Simulation summary

## YGa6 in P4/nbm, neutral Ga interstitial, 28-atom cell, Ga-rich
r2SCAN+rVV10+SOC results
remark: doubtful
E_form: 1.01 eV

## Fr2MgH4 in #139, H_i^{0}, relative to the pure elements, supercell of 35 atoms
r2SCAN+D3(BJ)-ATM results
E_form: 2.40 eV

## PtSSe in P3m1, neutral Se-on-Pt antisite (next to 6 S), 36-atom cell, from the pure elements
r2SCAN+rVV10 results
E_form: 2.44 eV

## Cu2ZnI4 in #111, Cu_Zn^{0}, relative to the pure elements, supercell of 28 atoms
DFT (PBEsol) results
E_form: 1.03 eV